Simulation summary

Formula; Method; Remark; Result
film of orthorhombic perovskite BaTiO3(100) on t-HfO2(001); r²SCAN+rVV10; -; "work of separation 1.56 J/m²; shortest distance across 1.92 Å; interface dipole -0.71 eV"
film of orthorhombic Ba2ZnSb2(010) on cubic BAs(110); r²SCAN+rVV10; -; "work of separation 0.62 J/m²; shortest distance across 2.57 Å; interface dipole -1.95 eV"
film of tetragonal Zr2Si(001) on hexagonal Hf2S(10-12); r²SCAN+rVV10; -; "work of separation 3.24 J/m²; shortest distance across 2.62 Å; contact potential 0.860 eV"
film of L12 VRh3(110) on trigonal SrMg2As2(0001); r²SCAN+rVV10; this method failed a lab check: work of separation; work of separation 2.67 J/m²
film of pyrite-type PdAs2(111) on fcc Cu(111); r²SCAN+rVV10; -; "work of separation 2.42 J/m²; shortest distance across 2.33 Å; contact potential -0.01 eV"
Pt(111)/MgAl2O4(001) (spinel structure) stack; r²SCAN+rVV10; this method failed a lab check: a work of adhesion's change between two substrates; "work of separation 0.92 J/m²; work of adhesion (at most twice the metal's surface energy) 0.92 J/m²; contact angle 124 degrees"
film of face-centered cubic Pd(111) on Cu3Au-type HfIr3(111); r²SCAN+rVV10; -; "work of separation 4.87 J/m²; shortest distance across 2.71 Å; contact potential 0.391 eV"
film of hexagonal Nb3Se4(10-10) on monoclinic TiO(201); r²SCAN+rVV10; -; "work of separation 1.75 J/m²; shortest distance across 2.02 Å; contact potential 0.731 eV"
film of hexagonal WS2(0001) on 2H delafossite AgAlO2(10-10); r²SCAN+rVV10; -; "work of separation 0.412 J/m²; shortest distance across 2.93 Å; interface dipole -0.0323 eV"
film of trirutile-type Bi2MgO6(101) on monoclinic TaON(100); r²SCAN+rVV10; -; "work of separation 1.72 J/m²; shortest distance across 1.88 Å; interface dipole -0.236 eV"
Ni(001)/AlN(10−10) (wurtzite structure) stack; r²SCAN+rVV10; this method failed its lab check; "work of separation 2.90 J/m²; work of adhesion (at most twice the metal's surface energy) 2.90 J/m²; contact angle 90 degrees"
Pnnm Bi2O2S(021) on P63mc MgTe(10-10); r²SCAN+rVV10; -; "work of separation 0.613 J/m²; shortest distance across 1.94 Å; interface dipole -1.02 eV"
Pt(111)/BaO(001) (rock salt structure) stack; r²SCAN+rVV10; this method failed a lab check: a work of adhesion's change between two substrates; "work of separation 1.18 J/m²; work of adhesion (at most twice the metal's surface energy) 1.18 J/m²; contact angle 116 degrees"
film of hexagonal Be(10-11) on tetragonal SrCu2O2(100); r²SCAN+rVV10; this method failed a lab check: work of separation; work of separation 1.36 J/m²